First-principles data

RbAgSiCl6 (P312) / HSE06 / theoretical band gap: 4.28 eV
zinc silicate phase III(210) slab / r2SCAN / surface ionization energy: 7.31 eV
Fd-3m Si(111) on P3221 CaIr2P2(0001) / r2SCAN+rVV10 with HSE06 band edges / valence offset (film less substrate): -0.364 eV
Ca2CdSnCl8 (P2/m) / r2SCAN+rVV10 / band centre from the valence band top (filled shells, Cl 3p): -2.60 eV